1. monoclinic BiClI₂Mg₃ [Pm, No. 6]: DFT (PBEsol) cell volume 255.6 Å³, number of formula units Z 1
2. InGeS3 [P-31m]: r2SCAN+D3(BJ) cell volume (Z = 2) 224.6 Å³
3. monoclinic BaHf₆N₉Rb [C2, No. 5]: DFT (r2SCAN) cell volume (Z = 6) 1523 Å³
4. rhombohedral Ba₂Bi₂NiO₁₂Te₂ [R3̄, No. 148]: DFT (PBEsol) cell volume (hexagonal axes, Z = 3) 761.8 Å³
5. orthorhombic Sc₂Sr₂Te₅ [Pnma, No. 62]: DFT (r2SCAN) cell volume (Z = 4) 1171 Å³
6. cubic Ga₂La₆NO [Fm3̄m, No. 225]: DFT (r2SCAN) cell volume 1020 Å³, number of atoms in the cell 40
7. cubic CoCs₂H₆K [Fm3̄m, No. 225]: DFT (PBEsol) cell volume (Z = 4) 625.5 Å³, volume per atom 15.64 Å³
8. orthorhombic Ag₄PdPt₃ [C222, No. 21]: DFT (r2SCAN) cell volume 257.6 Å³, number of formula units Z 2, volume per atom 16.10 Å³
9. BiTiNbO6 [P-31c]: DFT (r2SCAN) cell volume 232.9 Å³, number of atoms in the cell 18
10. tetragonal In₂La₃ [I4/mmm, No. 139]: DFT-LDA cell volume (Z = 2) 292.4 Å³, volume per atom 29.24 Å³
11. orthorhombic HgMg₂S₃ [Fdd2, No. 43]: PET-OMat-S (machine-learned potential) cell volume 2331 Å³, number of formula units Z 16
12. RhAu5 [C2/m]: N12 cell volume 200.7 Å³, number of atoms in the cell 12, volume per atom 16.73 Å³
13. Tl3PbF5 [I4]: r2SCAN+rVV10 cell volume 376.7 Å³, number of atoms in the cell 18, volume per atom 20.93 Å³
14. cubic AuCu₂ [Fd3̄m, No. 227]: DFT (PBEsol) cell volume (Z = 8) 317.4 Å³
15. tetragonal MoRuTaV [P4mm, No. 99]: HSEsol cell volume (Z = 1) 58.38 Å³, volume per atom 14.59 Å³
16. D019 Mg₃Sn: DFT (r2SCAN) cell volume 177.3 Å³, number of formula units Z 2
17. hexagonal Cd₂MnTe₃ [P6₃mc, No. 186]: DFT (PBEsol) (remark: not the ground state) cell volume (Z = 2) 394.1 Å³
18. NiCuAl2 [Fm-3m]: DFT-LDA cell volume 188.5 Å³, number of formula units Z 4, volume per atom 11.78 Å³
19. tetragonal Ba₄O₁₅PbTi₅ [P4/mmm, No. 123]: PET-MAD-S 1.6 (machine-learned potential) cell volume (25 atoms) 315.3 Å³
20. orthorhombic I₃PbTl [Cmcm, No. 63]: DFT (r2SCAN) cell volume (20 atoms) 844.9 Å³
21. Li2VTe2O9 [P-1]: r2SCAN+U cell volume (28 atoms) 327.9 Å³, volume per atom 11.71 Å³
22. orthorhombic ordered TiGa₀.₅Al₀.₅ [Pmm2, No. 25]: DFT-LDA cell volume (12 atoms) 179.9 Å³
23. trigonal Al₆CuNiTi₄ [P3̄m1, No. 164]: DFT (r2SCAN) (remark: doubtful) cell volume 179.5 Å³, number of formula units Z 1, volume per atom 14.96 Å³
24. scheelite-type CeGeO₄: hybrid DFT (HSE06) cell volume 284.9 Å³, number of atoms in the cell 24, volume per atom 11.87 Å³
25. orthorhombic Ho₅Pt₂Te₂ [Cmce, No. 64]: hybrid DFT (HSE06) cell volume 929.5 Å³, number of formula units Z 4
26. rhombohedral Gd₂Pt₂Zr [R3̄, No. 148]: DFT (r2SCAN) cell volume (hexagonal axes, 45 atoms) 1053 Å³
27. monoclinic BiCu₂S₄Sb [Cm, No. 8]: r2SCAN+rVV10 cell volume (16 atoms) 338.7 Å³
28. MgCu2-type BaPd₂: DFT (PBE) cell volume (Z = 8) 531.3 Å³, volume per atom 22.14 Å³
29. rutile O₂Ru: SevenNet-l3i5 (machine-learned potential) cell volume 64.81 Å³, number of atoms in the cell 6
30. monoclinic ordered Sn₀.₅Si₂.₅C [Cm, No. 8]: MACE-MPA-0 (machine-learned potential) cell volume 263.1 Å³, number of atoms in the cell 16, volume per atom 16.44 Å³
31. hexagonal As₂RhZr₆ [P6̄2m, No. 189]: DFT (r2SCAN) cell volume 179.6 Å³, number of atoms in the cell 9
32. monoclinic C₃Ta₂Zr [C2/c, No. 15]: DFT (PBEsol) cell volume 274.8 Å³, number of atoms in the cell 24